crystal; space group; method; result
Hf2SnS5Te; P1, no. 1; PET-MAD-S 1.6+D3(BJ) (machine-learned potential); "conventional cell volume 217.7 Å³; number of atoms in the cell 9"
ScTi3Ni3Pt9; P4/mmm, no. 123; r2SCAN meta-GGA; volume of the unit cell (Z = 1) 229.9 Å³